## Zr2AgAl2 [P4/mbm]
PET-OMat-S (machine-learned potential) results
Voigt–Reuss–Hill shear modulus: 69.15 GPa
VRH Young's modulus: 168.7 GPa
elastic stiffness c11: 174.5 GPa
elastic stiffness c12: 59.19 GPa
elastic stiffness c13: 71.36 GPa
elastic stiffness c33: 150.0 GPa

## La2O3 [R-3c]
r2SCAN results
Voigt–Reuss–Hill shear modulus: 41.91 GPa
VRH Young's modulus: 111.2 GPa
total energy with respect to the P-3m1 structure: 50.17 meV atom⁻¹
ν_VRH: 0.327
longitudinal sound velocity vl (polycrystalline): 5.141 km/s

## Mg2CdZnSe4 [R3m]
MACE-MPA-0 (machine-learned potential) results
Voigt–Reuss–Hill shear modulus: 30.52 GPa
VRH Young's modulus: 78.83 GPa
elastic stiffness c11: 102.8 GPa
elastic stiffness c12: 46.53 GPa
elastic stiffness c13: 39.37 GPa
elastic stiffness c33: 110.4 GPa

## delafossite AgAlO2 [R-3m]
PET-OMAD-S (machine-learned potential) results
Voigt–Reuss–Hill shear modulus: 63.45 GPa
VRH Young's modulus: 168.7 GPa
elastic stiffness c11: 296.0 GPa
elastic stiffness c12: 82.74 GPa
elastic stiffness c13: 68.59 GPa
elastic stiffness c33: 480.6 GPa

## Ir2ZnGa [Fm-3m]
PET-MAD-S 1.6 (machine-learned potential) results
Voigt–Reuss–Hill shear modulus: 105.7 GPa
VRH Young's modulus: 273.5 GPa
elastic stiffness c11: 365.8 GPa
elastic stiffness c12: 149.8 GPa
elastic stiffness c44: 104.1 GPa
ν_VRH: 0.294

## Cs2BaZn2Te4 [C2/m]
r2SCAN results
Voigt–Reuss–Hill shear modulus: 10.33 GPa
VRH Young's modulus: 25.57 GPa
ν_VRH: 0.238
longitudinal sound velocity vl (polycrystalline): 2.497 km/s
vt (polycrystal): 1.464 km/s

## SrLuCuS3 [Cmcm]
r2SCAN results
Voigt–Reuss–Hill shear modulus: 23.52 GPa
VRH Young's modulus: 62.75 GPa
ν_VRH: 0.334
longitudinal sound velocity vl (polycrystalline): 4.127 km/s
vt (polycrystal): 2.060 km/s

## ErScP2O8 [I-4m2]
MACE-MPA-0 (machine-learned potential) results
Voigt–Reuss–Hill shear modulus: 65.97 GPa
VRH Young's modulus: 171.0 GPa
max. Γ phonon freq. (computed cell): 1046 cm⁻¹
ν_VRH: 0.296
longitudinal sound velocity vl (polycrystalline): 6.863 km/s
vt (polycrystal): 3.692 km/s

## Ti2Nb2NiAl7 [Imm2]
PET-OMat-S (machine-learned potential) results
Voigt–Reuss–Hill shear modulus: 69.61 GPa
VRH Young's modulus: 175.5 GPa
ν_VRH: 0.261
longitudinal sound velocity vl (polycrystalline): 6.769 km/s
vt (polycrystal): 3.850 km/s
elastic-constant Debye temperature TD: 510.0 K

## HfZrO4 [Pmn21]
PET-OMAD-S (machine-learned potential) results
Voigt–Reuss–Hill shear modulus: 85.15 GPa
VRH Young's modulus: 228.1 GPa
ν_VRH: 0.339
longitudinal sound velocity vl (polycrystalline): 6.103 km/s
vt (polycrystal): 3.010 km/s
elastic-constant Debye temperature TD: 469.7 K

## CuScSe2 [P3m1]
PET-OMAD-S+D3(BJ) (machine-learned potential) results
Voigt–Reuss–Hill shear modulus: 29.80 GPa
VRH Young's modulus: 80.31 GPa
elastic stiffness c11: 139.2 GPa
elastic stiffness c12: 64.32 GPa
elastic stiffness c13: 61.86 GPa
elastic stiffness c33: 135.4 GPa

## In2GaAlP3Sb [Cm]
PET-OMAD-S (machine-learned potential) results
Voigt–Reuss–Hill shear modulus: 30.32 GPa
VRH Young's modulus: 78.47 GPa
max. Γ phonon freq. (computed cell): 381.8 cm⁻¹
formation energy referenced to the R3m phases of In3AlP3Sb and Ga3AlP3Sb: 9.717 meV atom⁻¹
ν_VRH: 0.294
calculated Vickers hardness (empirical relation): 4.579 GPa

## Hf2SiS6 [P-31m]
PET-MAD-S 1.6+D3(BJ) (machine-learned potential) results
Voigt–Reuss–Hill shear modulus: 17.71 GPa
VRH Young's modulus: 44.86 GPa
max. Γ phonon freq. (computed cell): 393.7 cm⁻¹
formation energy referenced to the P-3m1 phases of SiS2 and HfS2: 84.80 meV atom⁻¹
ν_VRH: 0.267

## InGa5Sb6 [P3m1]
PBEsol results
Voigt–Reuss–Hill shear modulus: 27.03 GPa
VRH Young's modulus: 68.57 GPa
elastic stiffness c11: 88.52 GPa
elastic stiffness c12: 31.01 GPa
elastic stiffness c13: 27.41 GPa
elastic stiffness c33: 95.26 GPa

## Hf4FeAl2O [P-3m1]
SevenNet-0 (machine-learned potential) results
Voigt–Reuss–Hill shear modulus: 27.59 GPa
VRH Young's modulus: 77.33 GPa
elastic stiffness c11: 169.6 GPa
elastic stiffness c12: 135.0 GPa
elastic stiffness c13: 97.20 GPa
elastic stiffness c33: 181.0 GPa

## RbAlPH [P63mc]
PET-OMat-S (machine-learned potential) results
Voigt–Reuss–Hill shear modulus: 23.31 GPa
VRH Young's modulus: 57.29 GPa
elastic stiffness c11: 80.00 GPa
elastic stiffness c12: 29.03 GPa
elastic stiffness c13: 14.80 GPa
elastic stiffness c33: 51.53 GPa